Computed values

Task: estimate the r²SCAN+rVV10 with HSE06 band edges result for the silicon (110)/SiC<sub>2</sub>N<sub>4</sub> (110) interface.
Answer: VBM of Si relative to SiC<sub>2</sub>N<sub>4</sub> 2.30 eV and CBM of Si relative to SiC<sub>2</sub>N<sub>4</sub> -2.15 eV

Q: What does r²SCAN+rVV10 with dielectric-dependent hybrid r²SCAN band edges give for the copper gallium telluride (110)/copper aluminum ditelluride (110) interface, coincidence cell 3 (remark: this method missed its lab check)?
A: The VBM of CuGaTe<sub>2</sub> relative to CuAlTe<sub>2</sub> is 0.36 eV and the CBM of CuGaTe<sub>2</sub> relative to CuAlTe<sub>2</sub> is -0.74 eV.

Q: What does r²SCAN+rVV10 with HSE06 band edges give for 4H SiC(11-20) on Fdd2 PdF4(100)?
A: The VBM of SiC relative to PdF<sub>4</sub> is 0.61 eV and the CBM of SiC relative to PdF<sub>4</sub> is 0.80 eV.

Task: estimate the r²SCAN+rVV10 with HSE06 band edges result for the cubic gallium nitride (100)/actinium oxybromide (001) interface.
Answer: VBM of GaN relative to AcOBr -0.09 eV and CBM of GaN relative to AcOBr -2.27 eV

Task: estimate the r²SCAN+rVV10 with HSE06 band edges result for the niobium dioxide (100)/silicon carbide (110) [F-43m] interface.
Answer: VBM of NbO<sub>2</sub> relative to SiC -0.11 eV and CBM of NbO<sub>2</sub> relative to SiC -0.82 eV

Task: estimate the r²SCAN+rVV10 with HSE06 band edges result for the yttrium nitride (100)/beryllium sulfide (100) interface.
Answer: VBM of YN relative to BeS 0.621 eV and CBM of YN relative to BeS -2.39 eV

Task: estimate the r²SCAN+rVV10 with HSE06 band edges result for the silver bromide (100)/Ba<sub>3</sub>As<sub>2</sub>O<sub>8</sub> (0001) interface.
Answer: VBM of AgBr relative to Ba<sub>3</sub>As<sub>2</sub>O<sub>8</sub> 1.86 eV and CBM of AgBr relative to Ba<sub>3</sub>As<sub>2</sub>O<sub>8</sub> -2.47 eV

Task: estimate the r²SCAN+rVV10 with HSE06 band edges result for the copper gallium telluride (110)/copper indium telluride (110) interface.
Answer: VBM of CuGaTe<sub>2</sub> relative to CuInTe<sub>2</sub> 0.05 eV

Task: estimate the r²SCAN+rVV10 with HSE06 band edges result for the cobalt aluminate (100)/cobalt(II,III) oxide (100) interface.
Answer: VBM of CoAl<sub>2</sub>O<sub>4</sub> relative to Co<sub>3</sub>O<sub>4</sub> -0.17 eV and CBM of CoAl<sub>2</sub>O<sub>4</sub> relative to Co<sub>3</sub>O<sub>4</sub> 1.72 eV

Q: What does r²SCAN+rVV10 with HSE06 band edges give for the Sr<sub>3</sub>BiN (110)/cubic zirconia (110) interface?
A: The VBM of Sr<sub>3</sub>BiN relative to ZrO<sub>2</sub> is 4.29 eV and the CBM of Sr<sub>3</sub>BiN relative to ZrO<sub>2</sub> is 0.02 eV.

Task: estimate the r²SCAN+rVV10 with HSE06 band edges result for the silica (100) [P4<sub>1</sub>2<sub>1</sub>2]/copper indium sulfide (101) interface.
Answer: VBM of SiO<sub>2</sub> relative to CuInS<sub>2</sub> -3.62 eV and CBM of SiO<sub>2</sub> relative to CuInS<sub>2</sub> 2.75 eV

Q: What does r²SCAN+rVV10 with HSE06 band edges give for Fd-3m Si(100) on P4/nmm BiOF(001)?
A: The VBM of Si relative to BiOF is 3.78 eV.

Task: estimate the r²SCAN+rVV10 with HSE06 band edges result for P3121 BaZnO2(01-12) on P-4m2 AlInAs2(100) [zincblende (110)].
Answer: VBM of BaZnO<sub>2</sub> relative to AlInAs<sub>2</sub> -1.79 eV and CBM of BaZnO<sub>2</sub> relative to AlInAs<sub>2</sub> 0.789 eV

Q: What does r²SCAN+rVV10 with HSE06 band edges give for the potassium chloride (100)/magnesium germanium arsenide (001) interface?
A: The VBM of KCl relative to MgGeAs<sub>2</sub> is -3.91 eV and the CBM of KCl relative to MgGeAs<sub>2</sub> is 1.17 eV.

Task: estimate the r²SCAN+rVV10 with HSE06 band edges result for the cubic hafnium oxide (110)/Ca<sub>3</sub>BiN (110) interface.
Answer: VBM of HfO<sub>2</sub> relative to Ca<sub>3</sub>BiN -5.11 eV and CBM of HfO<sub>2</sub> relative to Ca<sub>3</sub>BiN -0.39 eV

Task: estimate the r²SCAN+rVV10 with HSE06 band edges result for the rhombohedral gallium oxide (10-11)/magnesium telluride (10-10) interface.
Answer: VBM of Ga<sub>2</sub>O<sub>3</sub> relative to MgTe -3.47 eV and CBM of Ga<sub>2</sub>O<sub>3</sub> relative to MgTe -1.95 eV